Computed values

Formula, Symmetry, System, Theory, Remark, Result
Lu5GaS9, P-1, hole trapped by its own lattice distortion, DFT-r2SCAN, -, trapping energy E_trap 0.12 eV; level position above the VBM 0.62 eV; distortion energy E_dist 0.50 eV
beta-lithium orthotantalate, -, hole trapped by its own lattice distortion, DFT-r2SCAN, -, trapping energy E_trap 0.82 eV; level position above the VBM 2.38 eV; distortion energy E_dist 1.56 eV
MgB4 (magnesium tetraboride), Pnma, excess electron self-trapped as a small polaron, DFT-r2SCAN, no self-trapped carrier was found, trapping energy E_trap 0.00 eV
zinc silicate-II, -, hole trapped by its own lattice distortion, DFT-r2SCAN, -, trapping energy E_trap 0.47 eV; level position above the VBM 1.55 eV; distortion energy E_dist 1.08 eV; activation energy for hopping 0.05 eV